{"compound": "antimony tritelluride", "space_group": "R-3c", "method": "HSE06", "unit cell volume (hexagonal axes, Z = 6) [Å³]": 1078, "volume per atom [Å³]": 35.94}
{"compound": "HfZrTa2N2", "space_group": "Imma", "method": "HSEsol", "unit cell volume [Å³]": 334.9, "number of formula units Z": 4, "volume per atom [Å³]": 13.96}
{"compound": "KNa7O4", "space_group": "P3m1", "method": "PBEsol", "unit cell volume [Å³]": 231.8, "number of formula units Z": 1}
{"compound": "MgRhPdZn", "space_group": "F-43m", "method": "r2SCAN+SOC", "unit cell volume (16 atoms) [Å³]": 227.1}